{"formula": "SrLaMgRuO6", "sg": "Pc", "xc": "r²SCAN", "elastic constant (C11) [GPa]": 264, "elastic constant (C12) [GPa]": 104, "elastic constant (C13) [GPa]": 114, "elastic constant (C22) [GPa]": 227, "elastic constant (C23) [GPa]": 81.0, "elastic constant (C33) [GPa]": 257}
{"formula": "BiSn2Au", "sg": "Cmcm, No. 63", "xc": "r2SCAN+rVV10", "elastic constant (C11) [GPa]": 96.7, "elastic constant (C12) [GPa]": 22.9, "elastic constant (C13) [GPa]": 52.7, "elastic constant (C22) [GPa]": 85.5, "elastic constant (C23) [GPa]": 48.3, "elastic constant (C33) [GPa]": 89.1}
{"formula": "Ba4GeP4", "sg": "P-43n, No. 218", "xc": "r2SCAN+rVV10", "elastic constant (C11) [GPa]": 88.7, "elastic constant (C12) [GPa]": 22.8, "elastic constant (C44) [GPa]": 18.3}
{"formula": "GaTiIr2", "sg": "I4/mmm, No. 139", "xc": "r²SCAN", "elastic constant (C11) [GPa]": 370, "elastic constant (C12) [GPa]": 201, "elastic constant (C13) [GPa]": 188, "elastic constant (C33) [GPa]": 376, "elastic constant (C44) [GPa]": 120, "elastic constant (C66) [GPa]": 183}
{"formula": "ZnKSb", "sg": "P-6m2, No. 187", "xc": "r2SCAN+rVV10", "elastic constant (C11) [GPa]": 95.2, "elastic constant (C12) [GPa]": 29.3, "elastic constant (C13) [GPa]": 5.9, "elastic constant (C33) [GPa]": 37.7, "elastic constant (C44) [GPa]": 11.3}
{"formula": "Ni6Ge2Si", "sg": "P-62m, No. 189", "xc": "r²SCAN", "elastic constant (C11) [GPa]": 295, "elastic constant (C12) [GPa]": 143, "elastic constant (C13) [GPa]": 178, "elastic constant (C33) [GPa]": 177, "elastic constant (C44) [GPa]": 96.2}
{"formula": "AlZn3Ag4", "sg": "P4/mmm, No. 123", "xc": "r²SCAN", "elastic constant (C11) [GPa]": 135, "elastic constant (C12) [GPa]": 89.1, "elastic constant (C13) [GPa]": 107, "elastic constant (C33) [GPa]": 102, "elastic constant (C44) [GPa]": 65.7, "elastic constant (C66) [GPa]": 54.6}
{"formula": "CrMnCa2O6", "sg": "P-1, No. 2", "xc": "r2SCAN+U", "elastic constant (C44) [GPa]": 128, "elastic constant (C55) [GPa]": 115, "elastic constant (C66) [GPa]": 94.0, "elastic constant (C14) [GPa]": -1.6, "elastic constant (C15) [GPa]": -0.8, "elastic constant (C16) [GPa]": -5.9}
{"formula": "α-BiBr", "xc": "r2SCAN+rVV10", "elastic constant (C46) [GPa]": -0.6}
{"formula": "Sn2FeZnO6", "sg": "P1, No. 1", "xc": "r2SCAN+U", "elastic constant (C24) [GPa]": 13.3, "elastic constant (C25) [GPa]": -20.4, "elastic constant (C26) [GPa]": -0.1, "elastic constant (C34) [GPa]": 6.2, "elastic constant (C35) [GPa]": -17.1, "elastic constant (C36) [GPa]": -2.6}
{"formula": "Ti2AsTe2", "sg": "R-3m, No. 166", "xc": "r2SCAN+rVV10", "elastic constant (C11) [GPa]": 129, "elastic constant (C12) [GPa]": 33.4, "elastic constant (C13) [GPa]": 20.7, "elastic constant (C33) [GPa]": 45.6, "elastic constant (C44) [GPa]": 17.4, "elastic constant (C14) [GPa]": -6.6}
{"formula": "AsP2O7", "sg": "P1, No. 1", "xc": "r²SCAN", "elastic constant (C45) [GPa]": 10.2, "elastic constant (C46) [GPa]": 4.8, "elastic constant (C56) [GPa]": -8.4}